We ran GAM on Li3Ba2SrP3 in R32 (remark: doubtful) and found that its mean high-frequency relative permittivity is 9.135 and its orientationally averaged refractive index in the long-wavelength limit is 3.022.
We ran DFT (LDA) on LiVSe2 in R3m (remark: doubtful) and found that its mean high-frequency relative permittivity is 16.56 and its orientationally averaged refractive index in the long-wavelength limit is 4.070.
When CaMg2H6 in P4/mmm is calculated with EV93, the mean high-frequency relative permittivity is 3.404, the orientationally averaged refractive index in the long-wavelength limit is 1.845 and the double refraction (ne − no) is -0.117.
When ordered Mg0.8Zn0.2Se in R3m (6 GPa) is calculated with r²SCAN+D4, the mean high-frequency relative permittivity is 4.653, the orientationally averaged refractive index in the long-wavelength limit is 2.157 and the double refraction (ne − no) is -0.028.
When CaLa2SnO6 in R3 is calculated with EV93, the mean high-frequency relative permittivity is 4.283, the orientationally averaged refractive index in the long-wavelength limit is 2.070 and the double refraction (ne − no) is -0.085.
We ran DFT-PBEsol on Ag4Au2TaNbSe4S4 in Pmm2 and found that its mean high-frequency relative permittivity is 6.297 and its orientationally averaged refractive index in the long-wavelength limit is 2.510.
When CsK2OCl in P4/mbm is calculated with DFT-PBEsol (remark: doubtful), the mean high-frequency relative permittivity is 3.038 and the orientationally averaged refractive index in the long-wavelength limit is 1.743.
We ran r²SCAN+D3(BJ)-ATM on Ca3AlGa2Si2NbO14 in C2 (uniaxial [100] strain of +1%) and found that its mean high-frequency relative permittivity is 3.284 and its orientationally averaged refractive index in the long-wavelength limit is 1.812.
When RbBrF2 in P63/mmc is calculated with DFT-PBEsol, the mean high-frequency relative permittivity is 2.176, the orientationally averaged refractive index in the long-wavelength limit is 1.475 and the double refraction (ne − no) is 0.196.
We ran DFT-PBEsol on FrK2F3 in P-3m1 and found that its mean high-frequency relative permittivity is 2.303 and its orientationally averaged refractive index in the long-wavelength limit is 1.518.
When ScZn3AlO6 in R3m is calculated with GAM, the mean high-frequency relative permittivity is 3.861, the orientationally averaged refractive index in the long-wavelength limit is 1.965 and the double refraction (ne − no) is -0.046.
We ran AK13 on RaCaSe2 in R-3m and found that its mean high-frequency relative permittivity is 4.386, its orientationally averaged refractive index in the long-wavelength limit is 2.094 and its double refraction (ne − no) is 0.025.
We ran DFT-PBEsol on Sr3CaCl8 in Pm-3m and found that its mean high-frequency relative permittivity is 3.069, its directionally averaged lattice thermal conductivity κL at 300 K is 1.606 W m⁻¹ K⁻¹, its mean κ_lat of the monoisotopic crystal at T = 300 K is 1.611 W m⁻¹ K⁻¹, its orientationally averaged refractive index in the long-wavelength limit is 1.752 and its double refraction (ne − no) is 0.000.
When CsAgCdSe2 in Cmme is calculated with r²SCAN+D3(BJ)-ATM, the mean high-frequency relative permittivity is 4.948 and the orientationally averaged refractive index in the long-wavelength limit is 2.224.
When Mg4TeO3 in P63mc is calculated with DFT-PBEsol, the mean high-frequency relative permittivity is 4.247, the orientationally averaged refractive index in the long-wavelength limit is 2.061 and the double refraction (ne − no) is 0.043.
When CaMgPt2O6 in R3 is calculated with AM05 (remark: doubtful), the mean high-frequency relative permittivity is 10.99 and the orientationally averaged refractive index in the long-wavelength limit is 3.315.